First-principles data

crystal, symmetry, method, result
HfRh, P4/mmm, GGA-PBEsol, cell volume 33.94 Å³; number of formula units Z 1
HfSiC2, P-4m2, r²SCAN, cell volume (4 atoms) 52.19 Å³; volume per atom 13.05 Å³
C14H13ClHgN4O3, Cc, r2SCAN+rVV10, cell volume 1488 Å³; number of atoms in the cell 144; volume per atom 10.33 Å³
GeSe2, I-42d, MACE-MPA-0 (machine-learned potential), cell volume (Z = 4) 345.6 Å³; volume per atom 28.80 Å³
Mg2SiGeAs4, I-4, r²SCAN, cell volume 384.0 Å³; number of formula units Z 2
anti-Ruddlesden-Popper Ba4Bi2O, -, r2SCAN+rVV10, cell volume 516.9 Å³; number of atoms in the cell 14
wurtzite MgS, -, GGA-PBEsol, cell volume (Z = 2) 90.13 Å³
Ti4ZrFe5, P4/mmm, GGA-PBEsol, cell volume 130.3 Å³; number of formula units Z 1
La2Bi3Te3I9, P31m, HSE06+D3, cell volume (17 atoms) 668.4 Å³
CsCdInCl6, P312, GGA-PBEsol, cell volume (Z = 1) 297.5 Å³
Zr3IrAu2Zn3, P-62m, r²SCAN, cell volume 158.0 Å³; number of formula units Z 1
SrCaLi, P4/nmm, HSEsol, cell volume (6 atoms) 245.8 Å³; volume per atom 40.97 Å³
IrSi, P21/c, r²SCAN, cell volume (Z = 4) 110.3 Å³
Al4As3Sb, R3m, GGA-PBEsol, cell volume (hexagonal axes) 586.8 Å³; number of formula units Z 3
La6PdI10, P-1, r2SCAN+rVV10, cell volume (Z = 1) 706.9 Å³
InGaSb2, P3m1, GGA-PBE, cell volume 133.0 Å³; number of formula units Z 1
Mg3UN4, I4/mmm, r²SCAN, cell volume 182.6 Å³; number of formula units Z 2
CaMgAuGa, C2/m, r²SCAN, cell volume (Z = 4) 346.7 Å³; volume per atom 21.67 Å³
Mn9Co4Ga11, Cm, r²SCAN, cell volume 1327 Å³; number of atoms in the cell 96; volume per atom 13.82 Å³
Nb3SnC, Cmcm, r²SCAN, cell volume 326.2 Å³; number of atoms in the cell 20
Mn3FeSi4, R3, r²SCAN, "cell volume (hexagonal axes, 24 atoms) 278.4 Å³; volume per atom 11.60 Å³"
Rb2CdF2Cl2, I4/mmm, r²SCAN, cell volume 332.4 Å³; number of atoms in the cell 14
Mg2Au4SeS7, P1, r²SCAN, cell volume 277.9 Å³; number of formula units Z 1
Ta3W2Cr3N4, P4mm, GGA-PBE, cell volume 137.3 Å³; number of formula units Z 1; volume per atom 11.44 Å³